DFT results

r²SCAN+U run on CoSn(BO3)2 (No. 148), temperature: 600 K finished: frequency ω at which the normalized cumulative κ_L reaches 50% = 94 cm⁻¹, frequency ω at which the normalized cumulative κ_L reaches 90% = 233 cm⁻¹
r²SCAN+U run on SrNi2V2O8 (No. 110), temperature: 300 K finished: frequency ω at which the normalized cumulative κ_L reaches 50% = 51 cm⁻¹, frequency ω at which the normalized cumulative κ_L reaches 90% = 199 cm⁻¹
r2SCAN meta-GGA run on ZrCuSiAs-type LaMnAsO, temperature: 300 K finished: frequency ω at which the normalized cumulative κ_L reaches 50% = 63 cm⁻¹, frequency ω at which the normalized cumulative κ_L reaches 90% = 192 cm⁻¹
r2SCAN meta-GGA run on CuAl5S8 (No. 216), temperature: 600 K finished: frequency ω at which the normalized cumulative κ_L reaches 50% = 52 cm⁻¹, frequency ω at which the normalized cumulative κ_L reaches 90% = 199 cm⁻¹
r2SCAN meta-GGA run on Cu2MgCr4S8 (No. 166), temperature: 600 K finished: frequency ω at which the normalized cumulative κ_L reaches 50% = 54 cm⁻¹, frequency ω at which the normalized cumulative κ_L reaches 90% = 200 cm⁻¹
r²SCAN+U run on rhabdophane-type cerium orthophosphate, temperature: 600 K finished: frequency ω at which the normalized cumulative κ_L reaches 50% = 54 cm⁻¹, frequency ω at which the normalized cumulative κ_L reaches 90% = 196 cm⁻¹
r²SCAN+rVV10 run on Rb3BS3 (P21/c), at 300 K finished: frequency ω at which the normalized cumulative κ_L reaches 50% = 24 cm⁻¹, frequency ω at which the normalized cumulative κ_L reaches 90% = 76 cm⁻¹
r²SCAN+U run on cubic perovskite potassium trifluoronickelate, temperature: 300 K finished: frequency ω at which the normalized cumulative κ_L reaches 50% = 101 cm⁻¹, frequency ω at which the normalized cumulative κ_L reaches 90% = 253 cm⁻¹
r2SCAN meta-GGA run on BiScS3 (No. 161), temperature: 300 K finished: frequency ω at which the normalized cumulative κ_L reaches 50% = 32 cm⁻¹, frequency ω at which the normalized cumulative κ_L reaches 90% = 150 cm⁻¹
r2SCAN meta-GGA run on KBS2O8 (P4/ncc), at 300 K finished: frequency ω at which the normalized cumulative κ_L reaches 50% = 65 cm⁻¹, frequency ω at which the normalized cumulative κ_L reaches 90% = 556 cm⁻¹
r2SCAN meta-GGA run on ordered BeTe0.5S0.5 (No. 122), temperature: 600 K finished: frequency ω at which the normalized cumulative κ_L reaches 50% = 58 cm⁻¹, frequency ω at which the normalized cumulative κ_L reaches 90% = 126 cm⁻¹
r2SCAN meta-GGA run on SnB4S7 (No. 31), temperature: 600 K finished: frequency ω at which the normalized cumulative κ_L reaches 50% = 68 cm⁻¹, frequency ω at which the normalized cumulative κ_L reaches 90% = 328 cm⁻¹
r2SCAN meta-GGA run on CeRu4As12 (No. 204), temperature: 300 K finished: frequency ω at which the normalized cumulative κ_L reaches 50% = 81 cm⁻¹, frequency ω at which the normalized cumulative κ_L reaches 90% = 184 cm⁻¹
r²SCAN+rVV10 run on Sr2OI2 (No. 72), temperature: 300 K finished: frequency ω at which the normalized cumulative κ_L reaches 50% = 42 cm⁻¹, frequency ω at which the normalized cumulative κ_L reaches 90% = 178 cm⁻¹
r²SCAN+rVV10 run on La3Au3Sb4 (No. 220), temperature: 600 K finished: frequency ω at which the normalized cumulative κ_L reaches 90% = 56 cm⁻¹
r2SCAN meta-GGA run on Y3Al5S12 (No. 230), temperature: 600 K finished: frequency ω at which the normalized cumulative κ_L reaches 50% = 41 cm⁻¹, frequency ω at which the normalized cumulative κ_L reaches 90% = 164 cm⁻¹
r²SCAN+U run on MnTaO4 (No. 2), temperature: 300 K finished: frequency ω at which the normalized cumulative κ_L reaches 50% = 67 cm⁻¹, frequency ω at which the normalized cumulative κ_L reaches 90% = 267 cm⁻¹
r2SCAN meta-GGA run on Sr2VN3 (C2/c), at 600 K finished: frequency ω at which the normalized cumulative κ_L reaches 50% = 89 cm⁻¹, frequency ω at which the normalized cumulative κ_L reaches 90% = 449 cm⁻¹
r²SCAN+rVV10 run on BeSiSb2 (No. 122), temperature: 300 K finished: frequency ω at which the normalized cumulative κ_L reaches 50% = 67 cm⁻¹, frequency ω at which the normalized cumulative κ_L reaches 90% = 110 cm⁻¹
r2SCAN meta-GGA run on LaYZn2As2O2 (No. 99), temperature: 300 K finished: frequency ω at which the normalized cumulative κ_L reaches 50% = 61 cm⁻¹, frequency ω at which the normalized cumulative κ_L reaches 90% = 362 cm⁻¹
r²SCAN+rVV10 run on K2CaMgSb2 (P-4m2), at 300 K finished: frequency ω at which the normalized cumulative κ_L reaches 50% = 41 cm⁻¹, frequency ω at which the normalized cumulative κ_L reaches 90% = 97 cm⁻¹
r2SCAN meta-GGA run on Gd3AlVS7 (No. 173), temperature: 600 K finished: frequency ω at which the normalized cumulative κ_L reaches 50% = 36 cm⁻¹, frequency ω at which the normalized cumulative κ_L reaches 90% = 120 cm⁻¹
r²SCAN+U run on K4MnMo4O15 (No. 147), temperature: 300 K finished: frequency ω at which the normalized cumulative κ_L reaches 50% = 34 cm⁻¹, frequency ω at which the normalized cumulative κ_L reaches 90% = 141 cm⁻¹
r2SCAN meta-GGA run on molybdenum hemicarbide (Mo2C) (No. 60), temperature: 300 K finished: frequency ω at which the normalized cumulative κ_L reaches 50% = 104 cm⁻¹, frequency ω at which the normalized cumulative κ_L reaches 90% = 205 cm⁻¹